compound	symmetry	system	theory	remark	result
Er5Tl3 intermetallic	P63/mcm	-	r²SCAN	-	Im ε_inter at ħω = 0.5 eV 43; Im ε_inter at ħω = 0.75 eV 35; Im ε_inter at ħω = 1 eV 23; Im ε_inter at ħω = 1.25 eV 23; Im ε_inter at ħω = 1.5 eV 23; Im ε_inter at ħω = 2 eV 18
sodalite-type Al6O12SeSr4	-	free holes	r2SCAN + SOC	The holes are so heavy that they may hop rather than move in bands, which the calculation assumes	900 K Seebeck coefficient when doped to 1e+18 carriers per cubic centimeter 793 uV/K; 900 K Seebeck coefficient when doped to 1e+19 carriers per cubic centimeter 595 uV/K; 900 K Seebeck coefficient when doped to 1e+20 carriers per cubic centimeter 396 uV/K; 900 K Seebeck coefficient when doped to 1e+21 carriers per cubic centimeter 190 uV/K